First-principles data

| compound | symmetry | theory | result |
|---|---|---|---|
| Ga₂In₂P₂SbAs | P2 | N12 | unit cell volume 201.2 Å³; number of atoms in the cell 8; volume per atom 25.15 Å³ |
| NbCs₃Se₂S₂ | Fmm2 | r2SCAN+rVV10 | unit cell volume (Z = 4) 1215 Å³ |
| Hf₂PbCaO₆ | Imm2 | DFT-PBEsol | unit cell volume (Z = 2) 264.9 Å³ |
| Ag₂₃KS₈F₈ | P1 | DFT-r2SCAN | unit cell volume 728.8 Å³; number of atoms in the cell 40; volume per atom 18.22 Å³ |
| CrK₃O₈ | I4̄2m | DFT-r2SCAN | unit cell volume 339.7 Å³; number of atoms in the cell 24 |
| HfV2N3 | P-3m1 | DFT-r2SCAN | unit cell volume (Z = 1) 58.00 Å³; volume per atom 9.667 Å³ |
| CsKB₂H₈ | R3̄m | DFT-r2SCAN | unit cell volume (hexagonal axes) 505.1 Å³; number of formula units Z 3 |
| L12 FeNi₃ | Pm3̄m | WC | unit cell volume (Z = 1) 42.53 Å³ |
| Ga₄GeSb₂Te | I4̄ | DFT-r2SCAN | unit cell volume (Z = 2) 442.4 Å³ |
| In₃AgAs₂Te₂ | P4̄m2 | r2SCAN+rVV10 | unit cell volume 245.4 Å³; number of formula units Z 1 |
| In₂ZnS₄ | P6₃mc | r2SCAN+rVV10 | unit cell volume (14 atoms) 318.0 Å³; volume per atom 22.72 Å³ |
| LiClO₄ | I4̄ | DFT-r2SCAN | unit cell volume 182.3 Å³; number of atoms in the cell 12 |
| K2ReO3 | Immm | r2SCAN+rVV10 | unit cell volume 208.9 Å³; number of formula units Z 2 |
| Al₅Au₂Y | Immm | DFT-r2SCAN | unit cell volume 295.8 Å³; number of atoms in the cell 16 |
| BiZrLa | P4/nmm | GAM | unit cell volume (6 atoms) 183.0 Å³ |
| B2 CsH | - | PET-OMAD-S (machine-learned potential) | unit cell volume 51.97 Å³; number of formula units Z 1; volume per atom 25.98 Å³ |
| ZrTi6N7 | C2/m | GFN1-xTB (tight binding) | unit cell volume (Z = 2) 259.0 Å³; volume per atom 9.250 Å³ |
| Cu₂RbCs₃As₂ | Pm | vdW-DF2 | unit cell volume 298.6 Å³; number of atoms in the cell 8 |
| TaTiSi₄ | F222 | PET-MAD-S 1.6 (machine-learned potential) | unit cell volume 338.2 Å³; number of formula units Z 4 |
| NbAs | I41md | BEEF-vdW | unit cell volume 142.4 Å³; number of atoms in the cell 8 |
| ZrSi₃C₂Ge₂ | Pm | PET-OMat-S (machine-learned potential) | unit cell volume 122.9 Å³; number of atoms in the cell 8 |
| Ti₂CeSrO₆ | I4̄2m | r2SCAN+U | unit cell volume (Z = 2) 240.8 Å³; volume per atom 12.04 Å³ |
| Sc₂LiO₃H | Immm | DFT-HSE06 | unit cell volume (Z = 2) 120.9 Å³ |
| TiSi₃C₄ | P4̄m2 | GFN1-xTB (tight binding) | unit cell volume (Z = 1) 90.53 Å³; volume per atom 11.32 Å³ |
| Ga₅InP₅Sb | P3m1 | DFT-PBE | unit cell volume 283.5 Å³; number of atoms in the cell 12; volume per atom 23.63 Å³ |
| delafossite CuScO₂ | R3̄m | DFT-HSE06 | unit cell volume (hexagonal axes) 154.4 Å³; number of formula units Z 3 |
| NiAs-type ZrTe | - | CHGNet 0.3.0 (machine-learned potential) | unit cell volume 96.77 Å³; number of formula units Z 2; volume per atom 24.19 Å³ |
| H₄SnNCl₃ | R3 | r2SCAN+rVV10 | unit cell volume (hexagonal axes) 525.0 Å³; number of atoms in the cell 27 |
| C₄H₉NO₄S | Pc | rVV10 | unit cell volume 357.6 Å³; number of formula units Z 2 |
| PtSnNbTe₆ | R3 | r2SCAN+rVV10 | unit cell volume (hexagonal axes) 788.0 Å³; number of atoms in the cell 27 |
| KCsSe₃ | Cmc2₁ | DFT (LDA) | unit cell volume (20 atoms) 607.7 Å³ |
| HfZrGe₂Si₂ | C2 | DFT-PBE | unit cell volume 207.6 Å³; number of formula units Z 2 |